Calculated properties

| crystal | space group | functional | remark | result |
|---|---|---|---|---|
| MgSbAsO6 | P312 | r2SCAN | - | conventional cell volume 97.47 Å³; number of formula units Z 1 |
| Pb2HgS2Cl2 | C2/m | r2SCAN+rVV10 | - | conventional cell volume (Z = 2) 395.1 Å³ |
| tetragonal Pt5AlP | P4/mmm | r2SCAN | - | conventional cell volume 104.6 Å³; number of atoms in the cell 7 |
| TiGe | P4/nmm | PBEsol | - | conventional cell volume (Z = 2) 63.69 Å³ |
| Ga2SnGeSe2 | R3m | rVV10 | - | conventional cell volume (hexagonal axes) 497.7 Å³; number of formula units Z 3 |
| tetragonal MnCuPt8 | P4/m | PBEsol | not the ground state | conventional cell volume (10 atoms) 145.4 Å³ |
| monoclinic Ag4SnGeSe2Te4 | Cm | PBEsol | - | conventional cell volume 706.1 Å³; number of formula units Z 2 |
| rhombohedral Ga4C3 | R-3m | HSE06 | - | conventional cell volume (hexagonal axes, 21 atoms) 258.8 Å³; volume per atom 12.33 Å³ |
| NiRh2O4 | Fd-3m | SevenNet-l3i5 (machine-learned potential) | not the ground state | conventional cell volume 639.5 Å³; number of atoms in the cell 56 |
| triclinic NbSn2PtTe2Se6 | P-1 | rev-vdW-DF2 | - | conventional cell volume (Z = 1) 310.5 Å³; volume per atom 25.87 Å³ |
| orthorhombic AgInTeSe | I2_12_12_1 | HISS+SOC | - | conventional cell volume (Z = 4) 491.5 Å³; volume per atom 30.72 Å³ |
| cubic HfZr3C | Pm-3m | MACE-MPA-0 (machine-learned potential) | - | conventional cell volume (Z = 1) 98.10 Å³ |
| tetragonal Ta4CrRu3N4 | I4mm | r2SCAN | - | conventional cell volume 281.2 Å³; number of atoms in the cell 24 |
| hexagonal Zr2BeBN | P6_3/mmc | r2SCAN | - | conventional cell volume (10 atoms) 116.9 Å³ |
| trigonal Cs3KCr2Br9 | P-3m1 | r2SCAN+U+rVV10 | - | conventional cell volume 493.2 Å³; number of formula units Z 1; volume per atom 32.88 Å³ |
| tetragonal Ta2Ir5RuGe4 | I4/mmm | PET-MAD-S 1.6 (machine-learned potential) | - | conventional cell volume 351.8 Å³; number of formula units Z 2 |
| monoclinic Bi2SeTe2 | Cm | r2SCAN+D3(BJ) | - | conventional cell volume 653.3 Å³; number of atoms in the cell 20 |
| rhombohedral CoWF6 | R-3 | r2SCAN | - | conventional cell volume (hexagonal axes, Z = 3) 313.8 Å³; volume per atom 13.07 Å³ |
| trigonal InGaSb2 | P3m1 | revPBE+D3(BJ) | - | conventional cell volume 125.4 Å³; number of formula units Z 1; volume per atom 31.35 Å³ |
| rhombohedral HgZnS2 | R3m | SCAN+rVV10 | - | conventional cell volume (hexagonal axes) 265.8 Å³; number of atoms in the cell 12 |
| monoclinic Ag2TiNbSe4 | Cm | r2SCAN+rVV10 | - | conventional cell volume (32 atoms) 669.4 Å³ |
| triclinic YFe15InSi15O48 | P1 | r2SCAN+U | - | conventional cell volume (80 atoms) 896.0 Å³ |
| YAu2 | I4/mmm | r2SCAN | - | conventional cell volume 125.2 Å³; number of formula units Z 2; volume per atom 20.87 Å³ |
| monoclinic Ba2In2O5 (barium indate) | C2/m | PBEsol | - | conventional cell volume (Z = 2) 303.7 Å³ |